Within r2SCAN meta-GGA, orthorhombic Ba2SeS2 (Cmc21, no. 36) (remark: doubtful) is found to have a hole eff. mass (directional harmonic avg.) of 0.710 m_e.

The (101) facet of tetragonal zirconium gallium silicide (Zr4GaSi) (P4/mcc, no. 124) (6.2-Å-thick slab) was studied in HSE06 hybrid DFT (remark: doubtful: it includes the strain energy of another functional's geometry), where its surface energy equals 2.0 J/m^2.